formula, symmetry, method, result
trigonal K2CoAgH6, "P-3m1, trigonal", r²SCAN with spin–orbit coupling, SOC-induced valence-band spin splitting 0.00 meV; linear-in-k valence-band spin-splitting parameter 0.00 eV Å; spin splitting of the conduction band 0.00 meV; coefficient α of the linear-in-k spin splitting in the conduction band 0.00 eV Å
trigonal LaScPt2Ga2, "P-3m1, trigonal", r2SCAN, reflectivity at 450 nm 43 %; reflectivity at 550 nm 38 %; reflectivity at 633 nm 52 %; reflectivity at 650 nm 53 %
monoclinic In7GaO12, "C2/c, monoclinic", r2SCAN, electron band mass 0.21 m_0
tetragonal VMo8, "I4/mmm, tetragonal", r2SCAN, reflectivity at 450 nm 58 %; reflectivity at 550 nm 59 %; reflectivity at 633 nm 60 %; reflectivity at 650 nm 61 %